Calculated properties

tetragonal zirconium iridium phosphide ZrIr5P (space group #123) | TASK | density of states within about 0.4 eV of the Fermi energy: 0.488 states/eV per atom
Cmcm NiB(111) on Pmc21 AlGaN2(010) [wurtzite (10-10)] | r²SCAN+rVV10 | smallest cross-interface atomic separation: 1.46 Å | interfacial dipole energy: 0.782 eV
monoclinic intermetallic Sr4PtPd (space group #12) | r²SCAN | wavenumber of the lowest-lying optical phonon at the Brillouin zone centre (negative if imaginary): 37.72 cm-1
NpRh2Si2 (space group I4/mmm) | HSE12 | density of states within about 0.2 eV of the Fermi energy: 0.272 states/eV per atom | spin polarization around the Fermi energy: 1.09 % | largest single-site spin moment (m_max): 3.763 μB